Calculated properties

Calculations on rhombohedral Rb$_{2}$PbSe$_{2}$O$_{8}$ (R$\bar{3}$m, #166) with DFT (r2SCAN) yield a ΔE$_{f}$ of -1.33 eV per atom.
With SevenNet-0 (machine-learned potential), we obtain for monoclinic SnPbLi$_{2}$S$_{2}$Se$_{2}$ (C2, #5) a ΔE$_{f}$ of -0.78 eV per atom.